DFT results

Nb2AuC [#194] by PBEsol+DMFT -> electronic heat capacity coefficient γ 5.308 mJ/(mol K²)
ScRhGe [#46] by r²SCAN -> energy above hull 0.0 meV/atom, cohesive energy 5.51 eV/atom, states at Fermi level 0.44 per eV per atom, unenhanced Sommerfeld coefficient 3.15 mJ/(mol K²), density 7.47 g/cm³
PdBiAs2 [#12] by r²SCAN -> energy above hull 102 meV/atom, cohesive energy 3.19 eV/atom, states at Fermi level 0.32 per eV per atom, unenhanced Sommerfeld coefficient 3.00 mJ/(mol K²), density 8.70 g/cm³, formation energy with spin-orbit coupling -0.132 eV/atom
Sr3S2Se [P-3m1] by PET-OMAD-S (machine-learned potential) -> entropy at 298.15 K 220.98 J/(mol K)